Simulation summary

ordered Ta0.5Nb0.5P [Pmm2, No. 25] | r2SCAN | formation energy -1.07 eV/atom
Sn3Zn2CdS3Se3 [Cm, No. 8] | HSE06 | formation energy -0.48 eV/atom
Ta3Nb3Cd3Ag [Amm2] | PBEsol | formation energy 0.12 eV/atom
Ca2ZnAuN [P4/mmm, No. 123] | HSE06 | formation energy -0.51 eV/atom